Computed values

monoclinic Zn13Sb10 (C2), temperature: 600, bands: hse06, doping: 19
functional: Boltzmann transport at a constant relaxation time (r²SCAN's bands fitted to HSE06's, with spin-orbit coupling)
Seebeck coefficient with 10¹⁹ electrons per cm³ at 600 K from the bands alone: -374 μV/K
conductivity mass with 10¹⁹ electrons per cm³ at 600 K: 0.31 mₑ
complexity factor with 10¹⁹ electrons per cm³ at 600 K: 5.1
peak power factor with electrons at 600 K for 10 fs: 37.7 μW/(cm K²)
peak power factor with electrons at 600 K for 10 fs along the best axis: 63.8 μW/(cm K²)
ratio of the best axis's peak power factor with electrons at 600 K to the worst axis's at that doping: 3.4